AlOCl on phosphorene | HSE06 with r2SCAN's spin-orbit shift | computed lower sheet's gap 1.55 eV | computed upper sheet's gap 7.51 eV
MnAlO3 [R-3] | PBEsol+DMFT (remark: not the ground state) | largest lasting moment of a d shell in the paramagnet 3.893 μB | largest instantaneous moment of a d shell 3.968 μB
CuPN2(101) with a BaS(100) overlayer | r2SCAN+rVV10 | work of separation 1.55 J/m² | shortest distance across 2.17 Å | interface dipole -1.07 eV
interface of In0.5Ga0.5As0.5Sb0.5 with In0.1875Al0.8125As, pseudomorphic on InP(001) | HSE06 + SOC | electron barrier from the first layer into the second 0.429 eV | hole barrier from the first layer into the second 0.915 eV | computed first layer's gap 0.409 eV | computed second layer's gap 1.75 eV
In2Sr3Li [P-3m1] | r2SCAN | states at the Fermi level per eV per atom of its element (Sr 4d) 0.43 | states at the Fermi level per eV per atom of its element (In 5s) 0.023 | states at the Fermi level per eV per atom of its element (In 5p) 0.82
PbNa2I4 [Cmmm] | r2SCAN+rVV10 | mean on site force constant (Na) 23 N/m | mean on site force constant (Pb) 58 N/m | mean on site force constant (I) 37 N/m
NdCsS4 [P4/nbm] | HSE06 (remark: 4f levels left out) | computed band gap 2.05 eV
bismuth oxide [Pnma] | r2SCANh | electronic permittivity 5.43 | lowest optical vibration at Γ 12 cm⁻¹ | highest vibration at Γ, with the longitudinal shift 607 cm⁻¹
Fm-3m ScSb(100) on P212121 BaGeO3(001) | r2SCAN+rVV10 with HSE06 band edges (remark: this method failed a lab check: a barrier's change between two metals on one substrate) | electron barrier 0.61 eV | hole barrier 4.89 eV
Ta2ScLaO8 [C2], -3% biaxial strain in the (100) plane, other dimensions held | r2SCAN | mean distance to the nearest neighbour 1.950 Å | shortest distance from Sc to its first shell of neighbours 2.132 Å | longest distance from Sc to its first shell of neighbours 2.464 Å
IrNiSe4 [P2/m] | r2SCAN+rVV10 | nearest neighbours (Ni–Se) 2.37 Å | nearest neighbours (Ir–Se) 2.46 Å
BeHfSi [P63/mmc], (11-20) facet | RPA, on RPBE's structures | adsorption energy of CO in the RPA -1.16 eV